DFT results

GGA-PBEsol predicts that the praseodymium iridium silicide PrIrSi in P4/nmm has an elastic constant C12 of 91.05 GPa, an elastic constant C13 of 44.60 GPa, an elastic constant C33 of 134.2 GPa, an elastic constant C44 of 28.35 GPa, an isotropic Poisson ratio (VRH) of 0.269 and an aggregate compressional wave velocity V_P of 4.037 km s⁻¹. GGA-PBEsol predicts that the nickel germanide Ni7Ge in P-6m2 has an elastic constant C12 of 174.4 GPa, an elastic constant C13 of 144.2 GPa, an elastic constant C33 of 378.4 GPa, an elastic constant C44 of 62.30 GPa, an isotropic Poisson ratio (VRH) of 0.339 and an aggregate compressional wave velocity V_P of 5.899 km s⁻¹. r2SCAN meta-GGA predicts that VRuCoAl intermetallic in P4mm has an elastic constant C12 of 142.4 GPa, an elastic constant C13 of 143.8 GPa, an elastic constant C33 of 322.8 GPa, an elastic constant C44 of 121.6 GPa, a maximum site-projected spin moment of 1.094 μB and an isotropic Poisson ratio (VRH) of 0.264.